Compound & Symmetry & Theory & Energy above the hull (EAH) [meV atom⁻¹] & E_coh [eV atom⁻¹] & Density of states at the Fermi energy [per eV per atom] & γ_band [mJ/(mol K²)] & Crystal density [g/cc] \\
\hline
hexagonal As2Ca2CuNi & P-6m2, no. 187 & r2SCAN & 5 & 4.00 & 0.38 & 5.40 & 4.97 \\
cubic BaMg2 & Fd-3m, no. 227 & r2SCAN & 15 & 1.90 & 1.25 & 8.82 & 3.00 \\